Simulation summary

Within DFT-HSE06, SnSi4 [I41/amd] is found to have a single-crystal elastic constant C33 of 141.1 GPa, a single-crystal elastic constant C44 of 65.95 GPa, a ν_VRH of 0.226, a Vickers hardness HV from an empirical formula of 8.409 GPa, a speed of sound (longitudinal, polycrystalline) of 6.817 km s⁻¹ and a polycrystalline transverse sound velocity of 4.056 km s⁻¹.